First-principles data

We ran TM on AgKO$_{2}$ (C2/c) and found that its atomic volume is 19.3 Å3/atom.

When Pt$_{2}$NbCd (P4/mmm) is calculated with DFT (r2SCAN), the atomic volume is 16.6 Å3/atom.